Formula; Space group; Theory; Remark; Net magnetic moment [μB/formula unit]
CaRh2P2; I4/mmm; DFT (r2SCAN); -; 0.00
EuSrO2; P4/mmm; DFT (r2SCAN); another spin order may be lower; 7.00
Sc3GaB4; P-6m2; DFT (r2SCAN); -; 0.00
HCrO2; Pnma; DFT (PBE); -; 0.00
Mn2Se3; R-3; hybrid DFT (HSE06); -; 8.00
FePSe; Immm; DFT (PBEsol); another spin order may be lower; 0.63
SrRuO3; I4/mcm; LAK; -; 2.02
Hg2ZnTe2S; Cmc21; r2SCAN+rVV10; -; 0.00